C3H8NaO6P (P21/c, no. 14) by r2SCAN+rVV10 → elastic constant C46 -0.1 GPa
AlCu5 (Cmmm, no. 65) by r2SCAN → elastic constant C44 101 GPa, elastic constant C55 93.1 GPa, elastic constant C66 95.0 GPa